Simulation summary

DFT (r2SCAN) predicts that Al3 Hf3 Ni1 Si2 [P-62m] has a convex hull distance ΔE_hull of 50 meV/atom, an atomisation energy per atom of 5.54 eV per atom, a N(EF) of 0.50 per eV per atom, an unenhanced Sommerfeld coefficient γ of 10.53 mJ/(mol K²), a D_calc of 8.46 g cm⁻³ and a formation enthalpy with spin-orbit coupling of -0.669 eV per atom.
DFT (r2SCAN) gives Ba1 O5 Ru1 Sr2 [Immm] a convex hull distance ΔE_hull of 0.0 meV/atom, an atomisation energy per atom of 5.38 eV per atom, a N(EF) of 0.10 per eV per atom, an unenhanced Sommerfeld coefficient γ of 2.16 mJ/(mol K²) and a D_calc of 5.99 g cm⁻³.
DFT (r2SCAN) gives Cu3 Ni3 S8 [R-3m] a convex hull distance ΔE_hull of 47 meV/atom, an atomisation energy per atom of 3.86 eV per atom, a N(EF) of 0.53 per eV per atom, an unenhanced Sommerfeld coefficient γ of 17.4 mJ/(mol K²) and a D_calc of 4.70 g cm⁻³.
DFT (r2SCAN) gives In1 Ti1 Zr2 [C2/m] a convex hull distance ΔE_hull of 42 meV/atom, an atomisation energy per atom of 4.84 eV per atom, a N(EF) of 0.81 per eV per atom, an unenhanced Sommerfeld coefficient γ of 7.64 mJ/(mol K²) and a D_calc of 6.69 g cm⁻³.
DFT (r2SCAN) predicts that Al7 Ir4 Mg3 [C2/m] has a convex hull distance ΔE_hull of 75 meV/atom, an atomisation energy per atom of 4.86 eV per atom, a N(EF) of 0.31 per eV per atom, an unenhanced Sommerfeld coefficient γ of 10.4 mJ/(mol K²), a D_calc of 7.40 g cm⁻³ and a formation enthalpy with spin-orbit coupling of -0.650 eV per atom.
DFT (r2SCAN) predicts that In3 Sb3 Ti10 [P-62m] has a convex hull distance ΔE_hull of 53 meV/atom, an atomisation energy per atom of 4.22 eV per atom, a N(EF) of 0.63 per eV per atom, an unenhanced Sommerfeld coefficient γ of 23.8 mJ/(mol K²), a D_calc of 6.53 g cm⁻³ and a formation enthalpy with spin-orbit coupling of -0.370 eV per atom.
DFT (r2SCAN) gives P4 Sc1 Y1 Zr2 [P2/m] a convex hull distance ΔE_hull of 26 meV/atom, an atomisation energy per atom of 5.78 eV per atom, a N(EF) of 0.40 per eV per atom, an unenhanced Sommerfeld coefficient γ of 7.44 mJ/(mol K²) and a D_calc of 4.68 g cm⁻³.
DFT (r2SCAN) gives Be1 Fe2 Ti3 [P4/mmm] a convex hull distance ΔE_hull of 6 meV/atom, an atomisation energy per atom of 4.74 eV per atom, a N(EF) of 0.15 per eV per atom, an unenhanced Sommerfeld coefficient γ of 2.04 mJ/(mol K²) and a D_calc of 5.79 g cm⁻³.
DFT (r2SCAN) gives Lu3 Ru1 [Pnma] a convex hull distance ΔE_hull of 0.0 meV/atom, an atomisation energy per atom of 5.19 eV per atom, a N(EF) of 0.53 per eV per atom, an unenhanced Sommerfeld coefficient γ of 5.00 mJ/(mol K²) and a D_calc of 10.72 g cm⁻³.
DFT (r2SCAN) predicts that Ni1 Rh1 Ta1 Zn1 [I-4m2] has a convex hull distance ΔE_hull of 33 meV/atom, an atomisation energy per atom of 5.31 eV per atom, a N(EF) of 0.16 per eV per atom, an unenhanced Sommerfeld coefficient γ of 1.48 mJ/(mol K²), a D_calc of 12.39 g cm⁻³ and a formation enthalpy with spin-orbit coupling of -0.437 eV per atom.
DFT (r2SCAN) predicts that Ag1 Ga1 Mg1 [Pmma] has a convex hull distance ΔE_hull of 35 meV/atom, an atomisation energy per atom of 2.59 eV per atom, a N(EF) of 0.30 per eV per atom, an unenhanced Sommerfeld coefficient γ of 2.13 mJ/(mol K²) and a D_calc of 6.17 g cm⁻³.
DFT (r2SCAN) gives Ga5 Ir1 Sc2 [I4/mmm] a convex hull distance ΔE_hull of 129 meV/atom, an atomisation energy per atom of 4.24 eV per atom, a N(EF) of 0.42 per eV per atom, an unenhanced Sommerfeld coefficient γ of 8.00 mJ/(mol K²), a D_calc of 8.08 g cm⁻³ and a formation enthalpy with spin-orbit coupling of -0.566 eV per atom.
DFT (r2SCAN) predicts that Ca5 S8 Y3 [R-3m] has a convex hull distance ΔE_hull of 18 meV/atom, an atomisation energy per atom of 5.27 eV per atom, a N(EF) of 0.31 per eV per atom, an unenhanced Sommerfeld coefficient γ of 11.5 mJ/(mol K²) and a D_calc of 3.40 g cm⁻³.
DFT (r2SCAN) gives As4 Ca2 Ir3 [Fmmm] a convex hull distance ΔE_hull of 121 meV/atom, an atomisation energy per atom of 4.79 eV per atom, a N(EF) of 0.54 per eV per atom, an unenhanced Sommerfeld coefficient γ of 11.52 mJ/(mol K²), a D_calc of 8.99 g cm⁻³ and a formation enthalpy with spin-orbit coupling of -0.659 eV per atom.
DFT (r2SCAN) predicts that Ag1 La2 Pt4 Si3 [P-4m2] has a convex hull distance ΔE_hull of 73 meV/atom, an atomisation energy per atom of 5.76 eV per atom, a N(EF) of 0.39 per eV per atom, an unenhanced Sommerfeld coefficient γ of 9.2 mJ/(mol K²), a D_calc of 10.93 g cm⁻³ and a formation enthalpy with spin-orbit coupling of -0.997 eV per atom.
DFT (r2SCAN) gives Ag1 Sr4 [I4/m] a convex hull distance ΔE_hull of 47 meV/atom, an atomisation energy per atom of 2.08 eV per atom, a N(EF) of 0.93 per eV per atom, an unenhanced Sommerfeld coefficient γ of 10.95 mJ/(mol K²) and a D_calc of 3.38 g cm⁻³.